Simulation summary

Formula & Space group & System & Theory & Result \\
\hline
Cs$_{2}$PbSi & P$\bar{4}$2c & temperature: 300 & Boltzmann equation in r2SCAN & average lattice thermal conductivity at 300 K (r2SCAN) 0.20 W/m·K; lattice contribution to the thermal conductivity along the least conducting axis at 300 K, calculated by solving the BTE with the r²SCAN functional 0.19 W/m·K; ratio of maximum to minimum directional lattice thermal conductivity at 300 K from the Boltzmann transport equation with the r2SCAN functional 1.10; r2SCAN Boltzmann-equation mean phonon linewidth relative to frequency at 300 K 5.26 %; fraction of the phonon thermal conductivity carried by interband tunneling at 300 K (r2SCAN BTE) 47.85 % \\
La$_{4}$CoSb$_{2}$ & I4/mmm & 121Sb Mössbauer spectrum & r2SCAN+rVV10 & δ$_{IS}$ (Sb, rel. to InSb) 1.36 mm/s; signed quadrupole coupling constant (QCC) of Sb 1.20 mm/s; antimony electric field gradient (V$_{zz}$) -2.74 ×10²¹ V/m²; Sb-site field-gradient asymmetry parameter 0.00 \\
LaNiCd & Cmcm & - & r2SCAN meta-GGA & bulk modulus B 60 GPa \\
Ca$_{2}$ScHfSb$_{4}$ & P2/m & - & r2SCAN+rVV10 & position of the reflectivity dip 440 nm; reflectance at the local minimum of the reflection spectrum 29 % \\
Cu$_{2}$MoSe$_{4}$ & I$\bar{4}$2m & at T = 300 K & r2SCAN+rVV10 & median velocity of phonons carrying heat along the worst-conducting direction 1.1 km s⁻¹; median lifetime of heat-carrying phonons along the direction of lowest thermal conductivity 46 ps \\
Ca$_{6}$MgNi$_{2}$ & Immm & - & r2SCAN meta-GGA & DOS at the Fermi level 0.74 per eV per atom \\
PdPtB & P2/m & - & r2SCAN meta-GGA & elastic stiffness constant C$_{44}$ 49.1 GPa; elastic stiffness constant C$_{55}$ 111 GPa; elastic stiffness constant C$_{66}$ 51.2 GPa; elastic stiffness constant C$_{15}$ 27.4 GPa; elastic stiffness constant C$_{25}$ 15.2 GPa; elastic stiffness constant C$_{35}$ 25.5 GPa \\
Ba$_{6}$Ge$_{2}$ON & P2$_{1}$/c & - & r2SCAN+rVV10 & average volume per atom 30.9 Å^3/atom \\
FeCo$_{2}$Sn$_{3}$ & Pmma & - & r2SCAN, quasi-harmonic to first order & mean linear thermal expansion coefficient at 300 K from r2SCAN 15.4 ×10⁻⁶ K⁻¹; r2SCAN average linear TEC in the range 300–1000 K 16.0 ×10⁻⁶ K⁻¹; r2SCAN-calculated mean Grüneisen constant at 300 K 1.97; thermal pressure coefficient αK_T at 300 K calculated with r²SCAN 4.48 MPa/K \\
HfRhAl$_{5}$ & P4/mmm & - & r2SCAN meta-GGA & hafnium electric field gradient (V$_{zz}$) -8.19 ×10²¹ V/m²; Hf-site field-gradient asymmetry parameter 0.00; magnitude of C$_{Q}$(Hf) 668 MHz; highest-frequency Hf NQR line 143 MHz; rhodium electric field gradient (V$_{zz}$) 1.06 ×10²¹ V/m²; Rh-site field-gradient asymmetry parameter 0.00 \\
PtSe2 & R-3m & at 600 K & r2SCAN+rVV10 & wavenumber below which vibrational modes carry 50% of the heat current 62 cm⁻¹; wavenumber below which vibrational modes carry 90% of the heat current 114 cm⁻¹ \\
MgIr$_{4}$Ge$_{6}$ & I$\bar{4}$2m & - & r2SCAN meta-GGA & average volume per atom 17.3 Å^3/atom \\